First-principles data

r2SCAN meta-GGA gives Sr2Au4AlGe3 (strontium gold aluminum germanide) in No. 115 a main component Vzz of the EFG tensor at Sr of 1.69 ×10²¹ V/m², an asymmetry parameter η of the Sr EFG tensor of 0.94, a size of the Sr NMR quadrupolar coupling CQ of 12.5 MHz, a Sr NQR frequency ν_NQR (highest line) of 1.92 MHz, a main component Vzz of the EFG tensor at Al of -1.77 ×10²¹ V/m² and an asymmetry parameter η of the Al EFG tensor of 0.00.
r2SCAN+rVV10 predicts that EuSn5I12 (europium tin iodide) in No. 12 has a μ0M of 0.11 T.
r2SCAN meta-GGA gives CaIr2GaGe (calcium iridium gallium germanide) in No. 129 an interband contribution to ε2 at 3 eV of 12 and an interband contribution to ε2 at 5 eV of 5.3.
MS2 predicts that filled skutterudite PrFe4P12 has a bulk elastic modulus of 160 GPa.
r2SCAN+rVV10 gives C16H14Br2CuN2O4 in C2/c a nearest-neighbour bond length d(Cu–O) of 1.92 Å.
r2SCAN+rVV10 with HSE06 band edges predicts that hexagonal YCuO2 (10-10) covered by tetragonal MnIr (110) (remark: this method failed a lab check: a barrier's change between two metals on one substrate) has an electron injection barrier of 2.02 eV and a hole injection barrier of 1.90 eV.
r2SCAN meta-GGA gives NdGdZn2As2O2 in P4mm (remark: 4f levels left out) an energy above the convex hull of 1 meV per atom, a mass per unit volume of 7.08 g/cm^3 and a net moment μ_net not counting the neodymium 4f electrons of 0.00 μB per formula unit.
r2SCAN meta-GGA gives LaPt3Si (lanthanum platinum silicide) in No. 99 a maximum ρλ over the transport axes of 15.4 ×10⁻¹⁶ Ω m².